Computed values

Q: What does r2SCAN+rVV10 give for AlVO2F4 in Pc?
A: The total magnetic moment per formula unit is 0.00 μB.

Q: What does DFT (r2SCAN) give for HgZn2O3 in Fdd2?
A: The total spin moment is 0.00 μB per formula unit.

Q: What does DFT (r2SCAN) give for CaZn2Se3 in Cc?
A: The magnetic moment is 0.00 μB/formula unit.

Task: estimate the hybrid DFT (HSE06) result for Sc2ZrO5 in Cmcm.
Answer: total magnetization 0.00 μB per formula unit

Q: What does DFT (r2SCAN) give for FeIr2Rh in I4/mmm?
A: The magnetic moment is 3.50 μB/formula unit.

Task: estimate the r2SCAN+rVV10 result for GaGeSb in P-3m1.
Answer: magnetic moment per formula unit 0.00 μB

Q: What does B3LYP give for gaspéite (nickel carbonate) (remark: in its own antiferromagnetic order)?
A: The total spin moment per formula unit is 0.00 μB.

Q: What does DFT (r2SCAN) give for Mo2OsB2 in P4/mbm?
A: The net magnetic moment is 0.00 μB/formula unit.

Q: What does SCAN give for MoGaO3 in P2_1/m (remark: not the ground state)?
A: The net magnetic moment is 3.0 μB per formula unit.

Task: estimate the r2SCAN+rVV10 result for SnTeS4 in P2/m.
Answer: magnetic moment 0.00 μB per formula unit

Task: estimate the DFT (r2SCAN) result for Ni2Rh13 in P-1 (remark: the magnetic order is undecided).
Answer: magnetic moment per formula unit 4.10 μB

Q: What does DFT (PBEsol) give for Fe5Co2Pd2Mn in Amm2 (remark: another spin order may be lower)?
A: The net magnetic moment is 18.48 μB/formula unit.

Q: What does DFT (r2SCAN) give for Ba2ZrSnO6 in Fm-3m?
A: The magnetic moment per formula unit is 0.00 μB.

Task: estimate the hybrid DFT (HSE06) result for BiFeO3 (bismuth ferrite) in R-3c (remark: other calculations of this phase find no net moment).
Answer: total spin moment 5.0 μB per formula unit

Task: estimate the DFT (r2SCAN) result for Sr2MnRhSi2 in P-4m2.
Answer: total magnetic moment per formula unit 2.73 μB

Q: What does r2SCAN+rVV10 give for K2NbTlPo4 in I-42m?
A: The total magnetic moment is 0.00 μB/formula unit.

Task: estimate the r2SCAN+rVV10 result for CoNiGa2 in P4/mmm.
Answer: total spin moment 1.15 μB/formula unit

Q: What does hybrid DFT (HSE06) give for Ba2IrBiO6 in P-1 (remark: doubtful; other calculations of this phase find no net moment)?
A: The total magnetic moment is 2.0 μB/formula unit.

Q: What does DFT (r2SCAN) give for Sc2Si2S7 in P2_1/c?
A: The total spin moment is 0.00 μB per formula unit.

Q: What does DFT (r2SCAN) give for BaNb2O6 (barium metaniobate) in P6_3/mcm?
A: The net moment is 0.00 μB/formula unit.

Task: estimate the DFT (r2SCAN) result for Sr3CaSi4O12 in C2.
Answer: magnetic moment 0.00 μB/formula unit

Q: What does r2SCAN+rVV10 give for K2CuCrS4 in Fddd?
A: The magnetic moment per formula unit is 1.00 μB.

Q: What does BEEF-vdW give for Sc4TiMnNi6 in P-3m1 (remark: another spin order may be lower)?
A: The total magnetization is 3.22 μB per formula unit.

Q: What does r2SCAN+U give for Ni2MnGeO6 in Pna2_1?
A: The total magnetic moment per formula unit is 0.00 μB.